[r²SCAN] barium plutonium zirconium oxide Ba3PuZr2O9 (space group P-3m1): energy above the hull (EAH) = 17 meV/atom, E_coh = 6.58 eV/atom, volumetric mass density = 6.97 g/cm3, energy of formation including the spin-orbit interaction = -3.507 eV/atom
[r²SCAN] ordered Ga0.5Al0.5P (space group R3m): energy above the hull (EAH) = 3 meV/atom, E_coh = 3.93 eV/atom, volumetric mass density = 3.23 g/cm3
[r2SCAN+rVV10] Cl6HITc (space group P1): energy above the hull (EAH) = 35 meV/atom, E_coh = 2.77 eV/atom, volumetric mass density = 2.93 g/cm3, energy of formation including the spin-orbit interaction = -0.741 eV/atom
[r2SCAN+U+rVV10] RbCrGe2Cl8 (space group P-3): energy above the hull (EAH) = 37 meV/atom, volumetric mass density = 3.08 g/cm3
[r²SCAN] sodium copper fluoride NaCuF5 (space group C2/c): energy above the hull (EAH) = 30 meV/atom, E_coh = 3.16 eV/atom, volumetric mass density = 3.30 g/cm3
[r2SCAN+rVV10] BPS4 (space group I222): energy above the hull (EAH) = 12 meV/atom, E_coh = 4.05 eV/atom, volumetric mass density = 2.17 g/cm3 [observed: density 1.98 g/cm³ (α, orthorhombic, experimental, not X-ray)]
[r²SCAN] AlNb(PO4)2(SO4) (space group Cc): energy above the hull (EAH) = 20 meV/atom, E_coh = 5.59 eV/atom, volumetric mass density = 2.99 g/cm3
[r²SCAN] SnF3 (space group C2/c): energy above the hull (EAH) = 0.0 meV/atom, E_coh = 4.08 eV/atom, volumetric mass density = 4.64 g/cm3, energy of formation including the spin-orbit interaction = -2.597 eV/atom
[r2SCAN+U] calcium chromium fluoride CaCrF4 (space group I4/mcm): energy above the hull (EAH) = 0.0 meV/atom, volumetric mass density = 3.59 g/cm3
[r2SCAN+rVV10] rubidium uranium hafnium sulfide Rb2UHfS6 (space group R-3m): energy above the hull (EAH) = 43 meV/atom, E_coh = 4.86 eV/atom, volumetric mass density = 4.74 g/cm3, energy of formation including the spin-orbit interaction = -1.594 eV/atom
[r²SCAN] GeLaO6Sb (space group P312): energy above the hull (EAH) = 0.0 meV/atom, E_coh = 5.41 eV/atom, volumetric mass density = 5.97 g/cm3, energy of formation including the spin-orbit interaction = -2.359 eV/atom
[r2SCAN+U] cubic double perovskite NiO6Sr2W: energy above the hull (EAH) = 7 meV/atom, volumetric mass density = 6.92 g/cm3 [observed: NiO6Sr2W (tetragonal double perovskite, I4/m): density 6.97 g/cm³ (powder, nanostructure, 292 K, X-ray density, nanocrystalline, 49 nm crystallites, XRD Rietveld refinement)]
[r²SCAN] LaOSe (space group Cmce): energy above the hull (EAH) = 29 meV/atom, E_coh = 5.94 eV/atom, volumetric mass density = 6.16 g/cm3
[r2SCAN+U] zinc manganese tin oxide ZnMnSn2O6 (space group R3): energy above the hull (EAH) = 33 meV/atom, volumetric mass density = 6.41 g/cm3, energy of formation including the spin-orbit interaction = -1.887 eV/atom
[r²SCAN] AgN2NaO4 (space group Fdd2): energy above the hull (EAH) = 143 meV/atom, E_coh = 3.66 eV/atom, volumetric mass density = 3.37 g/cm3 [observed: density 3.26 g/cm³ (II, 298 K)]
[r2SCAN+rVV10] NaLi2AsBr6 (space group R3): energy above the hull (EAH) = 43 meV/atom, E_coh = 2.84 eV/atom, volumetric mass density = 3.85 g/cm3
[r2SCAN+rVV10] Cs3Sr2CaBr9 (space group P-3m1): energy above the hull (EAH) = 29 meV/atom, E_coh = 3.71 eV/atom, volumetric mass density = 3.74 g/cm3
[r²SCAN] BrF2LiPb (space group Cmcm): energy above the hull (EAH) = 57 meV/atom, E_coh = 3.82 eV/atom, volumetric mass density = 5.80 g/cm3, energy of formation including the spin-orbit interaction = -2.256 eV/atom
[r2SCAN+rVV10] strontium magnesium bismuth iodide SrMgBiI (space group R-3m): energy above the hull (EAH) = 9 meV/atom, E_coh = 3.13 eV/atom, volumetric mass density = 5.05 g/cm3, energy of formation including the spin-orbit interaction = -1.167 eV/atom
[r²SCAN] PbCuF4 (space group I4/mcm): energy above the hull (EAH) = 2 meV/atom, E_coh = 3.91 eV/atom, volumetric mass density = 6.53 g/cm3, energy of formation including the spin-orbit interaction = -2.141 eV/atom
[r²SCAN] barium platinum oxide Ba4Pt3O9 (space group P1): energy above the hull (EAH) = 0.0 meV/atom, E_coh = 5.10 eV/atom, volumetric mass density = 8.33 g/cm3, energy of formation including the spin-orbit interaction = -1.939 eV/atom
[r²SCAN] intermetallic Li3LaBi2 (space group P-3m1): energy above the hull (EAH) = 0.0 meV/atom, E_coh = 3.09 eV/atom, volumetric mass density = 6.50 g/cm3, energy of formation including the spin-orbit interaction = -0.865 eV/atom
[r²SCAN] strontium titanium vanadium oxide SrTiV2O8 (space group C2/c): energy above the hull (EAH) = 0.0 meV/atom, E_coh = 6.18 eV/atom, volumetric mass density = 3.55 g/cm3
[r²SCAN] Li2Cr2O7·2H2O (space group Cc): energy above the hull (EAH) = 23 meV/atom, E_coh = 4.28 eV/atom, volumetric mass density = 2.16 g/cm3 [observed: Li2Cr2O7(H2O)2 (phase not stated): density 2.34 g/cm³ (from specific gravity)]